DFT results

r2SCAN, on the structure from r2SCAN predicts that monoclinic BeCdZn2P4 [P21, No. 4] has an ion-clamped dielectric constant from the r2SCAN meta-GGA of 13.42.